First-principles data

compound & space group & functional & remark & result \\
\hline
TlZnPO$_4$ & P2$_1$ & r2SCAN & signs depend on the cell's orientation & second-order nonlinear coefficient d$_{22}$ 2.62 pm/V; second-order nonlinear coefficient d$_{23}$ -1.24 pm/V; second-order nonlinear coefficient d$_{16}$ -0.72 pm/V; second-order nonlinear coefficient d$_{14}$ 0.26 pm/V \\
SiC & P6$_3$mc & r2SCAN & signs depend on the cell's orientation & second-order nonlinear coefficient d$_{33}$ 10.0 pm/V; second-order nonlinear coefficient d$_{31}$ -5.76 pm/V \\
CuZn$_3$InS$_5$ & P1 & r2SCAN & signs depend on the cell's orientation & second-order nonlinear coefficient d$_{11}$ 7.09 pm/V; second-order nonlinear coefficient d$_{32}$ -6.24 pm/V; second-order nonlinear coefficient d$_{31}$ 3.10 pm/V; second-order nonlinear coefficient d$_{33}$ -1.99 pm/V; second-order nonlinear coefficient d$_{16}$ 1.32 pm/V; second-order nonlinear coefficient d$_{13}$ -1.10 pm/V \\
Ge$_4$SeS$_3$ & Pm & r2SCAN & signs depend on the cell's orientation & second-order nonlinear coefficient d$_{12}$ 81.3 pm/V; second-order nonlinear coefficient d$_{11}$ -23.2 pm/V; second-order nonlinear coefficient d$_{31}$ 15.2 pm/V; second-order nonlinear coefficient d$_{33}$ 8.69 pm/V; second-order nonlinear coefficient d$_{13}$ -6.08 pm/V; second-order nonlinear coefficient d$_{32}$ 5.66 pm/V \\
RbGeB$_3$O$_7$ & Pna2$_1$ & r2SCAN & signs depend on the cell's orientation & second-order nonlinear coefficient d$_{33}$ -1.19 pm/V; second-order nonlinear coefficient d$_{32}$ 0.69 pm/V; second-order nonlinear coefficient d$_{31}$ 0.37 pm/V \\
SrWN$_3$ & P1 & r2SCAN & signs depend on the cell's orientation & second-order nonlinear coefficient d$_{22}$ 12.9 pm/V; second-order nonlinear coefficient d$_{11}$ 9.18 pm/V; second-order nonlinear coefficient d$_{16}$ 6.73 pm/V; second-order nonlinear coefficient d$_{23}$ -2.72 pm/V \\